r²SCAN+U run on high-pressure (VO)₂P₂O₇ finished: vibrational entropy S_vib at T = 50 K = 8 J/(mol K), vibrational entropy S_vib at T = 100 K = 38 J/(mol K), vibrational entropy S_vib at T = 200 K = 117 J/(mol K), vibrational entropy S_vib at T = 298 K = 190 J/(mol K), vibrational entropy S_vib at T = 600 K = 361 J/(mol K), vibrational entropy S_vib at T = 1000 K = 512 J/(mol K)
PBEsol+DMFT run on Co2GaAl (Fm-3m), (110) surface, 4.0 Å film finished: coefficient of the T-linear term in the electronic heat capacity = 39.260 mJ/(mol K²)
r²SCAN run on La₂Pt₂Ag₃ (C2/m, monoclinic) finished: E_above_hull = 58 meV atom⁻¹, E_coh = 4.65 eV per atom, N(E_F) = 0.44 per eV per atom, bare linear specific-heat coefficient γ_b = 7.21 mJ/(mol K²), calculated density = 10.6 g/cc, SOC-corrected formation energy = -0.653 eV per atom
r²SCAN run on Cu₃BS₄ (I4̄2m, tetragonal) finished: E_above_hull = 0.0 meV atom⁻¹, E_coh = 4.11 eV per atom, N(E_F) = 0.59 per eV per atom, bare linear specific-heat coefficient γ_b = 11.12 mJ/(mol K²), calculated density = 4.37 g/cc